According to DFT-r2SCAN, YTi2Ru3 [#123] has a ⟨V_Bader⟩(Y) of 13.9 Å3, a ⟨V_Bader⟩(Ti) of 9.4 Å3 and a ⟨V_Bader⟩(Ru) of 21.2 Å3.
According to DFT-r2SCAN, Fr3GeF7 [P4/mbm] has a ⟨V_Bader⟩(Fr) of 38.9 Å3, a ⟨V_Bader⟩(Ge) of 5.4 Å3 and a ⟨V_Bader⟩(F) of 15.7 Å3.
According to DFT-r2SCAN, Ca2La6CoRu [Fm-3m] has a ⟨V_Bader⟩(Ca) of 29.3 Å3, a ⟨V_Bader⟩(La) of 38.8 Å3, a ⟨V_Bader⟩(Co) of 27.8 Å3 and a ⟨V_Bader⟩(Ru) of 33.4 Å3.
According to DFT-r2SCAN, NaLiTi3O7 [Fmmm] has a ⟨V_Bader⟩(Na) of 9.1 Å3, a ⟨V_Bader⟩(Li) of 3.3 Å3, a ⟨V_Bader⟩(Ti) of 6.8 Å3 and a ⟨V_Bader⟩(O) of 14.2 Å3.
According to DFT-r2SCAN, Mn6Ni16P7 [#225] has a ⟨V_Bader⟩(Mn) of 11.3 Å3, a ⟨V_Bader⟩(Ni) of 10.4 Å3 and a ⟨V_Bader⟩(P) of 12.9 Å3.
At the DFT-r2SCAN level, LaCo2Ru [#166] shows a ⟨V_Bader⟩(La) of 23.1 Å3, a ⟨V_Bader⟩(Co) of 15.1 Å3 and a ⟨V_Bader⟩(Ru) of 22.5 Å3.
At the r2SCAN+rVV10 level, Gd6RuCl10 [P-1] shows a ⟨V_Bader⟩(Gd) of 18.3 Å3, a ⟨V_Bader⟩(Ru) of 32.2 Å3 and a ⟨V_Bader⟩(Cl) of 32.5 Å3.
At the DFT-r2SCAN level, K2MoO3S [#12] shows a ⟨V_Bader⟩(K) of 20.0 Å3, a ⟨V_Bader⟩(Mo) of 11.9 Å3, a ⟨V_Bader⟩(O) of 18.6 Å3 and a ⟨V_Bader⟩(S) of 35.3 Å3.
At the DFT-r2SCAN level, HfZrTi [#194] shows a ⟨V_Bader⟩(Hf) of 21.2 Å3, a ⟨V_Bader⟩(Zr) of 22.8 Å3 and a ⟨V_Bader⟩(Ti) of 18.5 Å3.
According to r2SCAN+U, LiVO2 [#12] has a ⟨V_Bader⟩(Li) of 2.9 Å3, a ⟨V_Bader⟩(V) of 7.6 Å3 and a ⟨V_Bader⟩(O) of 12.6 Å3.
According to r2SCAN+U, NiCoPuO6 [#163] has a ⟨V_Bader⟩(Ni) of 8.9 Å3, a ⟨V_Bader⟩(Co) of 7.1 Å3, a ⟨V_Bader⟩(Pu) of 12.9 Å3 and a ⟨V_Bader⟩(O) of 11.3 Å3.
At the r2SCAN+rVV10 level, CaMgBi3 [#57] shows a ⟨V_Bader⟩(Ca) of 15.4 Å3, a ⟨V_Bader⟩(Mg) of 8.0 Å3 and a ⟨V_Bader⟩(Bi) of 40.9 Å3.
At the DFT-r2SCAN level, Ni9InSb2 [#123] shows a ⟨V_Bader⟩(Ni) of 11.6 Å3, a ⟨V_Bader⟩(In) of 14.2 Å3 and a ⟨V_Bader⟩(Sb) of 16.0 Å3.
According to r2SCAN+U, TlMnMoF6 [#163] has a ⟨V_Bader⟩(Tl) of 32.2 Å3, a ⟨V_Bader⟩(Mn) of 10.4 Å3, a ⟨V_Bader⟩(Mo) of 13.3 Å3 and a ⟨V_Bader⟩(F) of 16.4 Å3.
At the DFT-r2SCAN level, Fe3Sn2Ge [#191] shows a ⟨V_Bader⟩(Fe) of 12.6 Å3, a ⟨V_Bader⟩(Sn) of 22.2 Å3 and a ⟨V_Bader⟩(Ge) of 21.7 Å3.
At the DFT-r2SCAN level, Mg2CuGa [#11] shows a ⟨V_Bader⟩(Mg) of 7.0 Å3, a ⟨V_Bader⟩(Cu) of 26.1 Å3 and a ⟨V_Bader⟩(Ga) of 29.0 Å3.
At the DFT-r2SCAN level, FePt12Ga3 [P4/mmm] shows a ⟨V_Bader⟩(Fe) of 9.5 Å3, a ⟨V_Bader⟩(Pt) of 16.5 Å3 and a ⟨V_Bader⟩(Ga) of 10.3 Å3.
At the DFT-r2SCAN level, V2Co21B6 [Fm-3m] shows a ⟨V_Bader⟩(V) of 9.5 Å3, a ⟨V_Bader⟩(Co) of 10.3 Å3 and a ⟨V_Bader⟩(B) of 7.3 Å3.
At the r2SCAN+rVV10 level, La5GeS4 [#87] shows a ⟨V_Bader⟩(La) of 22.9 Å3, a ⟨V_Bader⟩(Ge) of 34.3 Å3 and a ⟨V_Bader⟩(S) of 28.8 Å3.
According to r2SCAN+U, CuCo2F6 [#136] has a ⟨V_Bader⟩(Cu) of 8.9 Å3, a ⟨V_Bader⟩(Co) of 9.2 Å3 and a ⟨V_Bader⟩(F) of 12.6 Å3.
At the r2SCAN+U level, Ba2MnCrO6 [C2/m] shows a ⟨V_Bader⟩(Ba) of 22.9 Å3, a ⟨V_Bader⟩(Mn) of 6.5 Å3, a ⟨V_Bader⟩(Cr) of 6.6 Å3 and a ⟨V_Bader⟩(O) of 13.0 Å3.
According to DFT-r2SCAN, Ca2Ni4ZnAs3 [#115] has a ⟨V_Bader⟩(Ca) of 12.8 Å3, a ⟨V_Bader⟩(Ni) of 14.2 Å3, a ⟨V_Bader⟩(Zn) of 14.4 Å3 and a ⟨V_Bader⟩(As) of 20.6 Å3.
At the DFT-r2SCAN level, Mg6Cu6Zn [#191] shows a ⟨V_Bader⟩(Mg) of 6.9 Å3, a ⟨V_Bader⟩(Cu) of 23.1 Å3 and a ⟨V_Bader⟩(Zn) of 24.4 Å3.
According to DFT-r2SCAN, Cu2HgMnSe4 [#121] has a ⟨V_Bader⟩(Cu) of 14.7 Å3, a ⟨V_Bader⟩(Hg) of 25.9 Å3, a ⟨V_Bader⟩(Mn) of 14.3 Å3 and a ⟨V_Bader⟩(Se) of 28.8 Å3.
According to DFT-r2SCAN, LiPdF6 [#148] has a ⟨V_Bader⟩(Li) of 2.9 Å3, a ⟨V_Bader⟩(Pd) of 9.6 Å3 and a ⟨V_Bader⟩(F) of 13.4 Å3.
According to DFT-r2SCAN, LaAg2Si2 [I4/mmm] has a ⟨V_Bader⟩(La) of 21.8 Å3, a ⟨V_Bader⟩(Ag) of 19.5 Å3 and a ⟨V_Bader⟩(Si) of 19.1 Å3.
According to DFT-r2SCAN, Mg2CuAu5 [#55] has a ⟨V_Bader⟩(Mg) of 5.5 Å3, a ⟨V_Bader⟩(Cu) of 12.5 Å3 and a ⟨V_Bader⟩(Au) of 21.8 Å3.
At the r2SCAN+rVV10 level, K3AlSe3 [#14] shows a ⟨V_Bader⟩(K) of 22.7 Å3, a ⟨V_Bader⟩(Al) of 6.1 Å3 and a ⟨V_Bader⟩(Se) of 45.7 Å3.
According to DFT-r2SCAN, Y2AgZn4Al3 [P-4m2] has a ⟨V_Bader⟩(Y) of 17.0 Å3, a ⟨V_Bader⟩(Ag) of 22.3 Å3, a ⟨V_Bader⟩(Zn) of 21.9 Å3 and a ⟨V_Bader⟩(Al) of 14.0 Å3.
At the r2SCAN+rVV10 level, RbCaHgBr5 [C2/c] shows a ⟨V_Bader⟩(Rb) of 29.6 Å3, a ⟨V_Bader⟩(Ca) of 13.8 Å3, a ⟨V_Bader⟩(Hg) of 26.5 Å3 and a ⟨V_Bader⟩(Br) of 41.9 Å3.
At the r2SCAN+rVV10 level, C10H14N2O6 [#5] shows a ⟨V_Bader⟩(C) of 7.0 Å3, a ⟨V_Bader⟩(H) of 5.1 Å3, a ⟨V_Bader⟩(O) of 16.0 Å3 and a ⟨V_Bader⟩(N) of 10.9 Å3.
At the DFT-r2SCAN level, Ba2Hg(BO3)2 [#12] shows a ⟨V_Bader⟩(Ba) of 23.0 Å3, a ⟨V_Bader⟩(Hg) of 18.7 Å3, a ⟨V_Bader⟩(B) of 1.7 Å3 and a ⟨V_Bader⟩(O) of 14.8 Å3.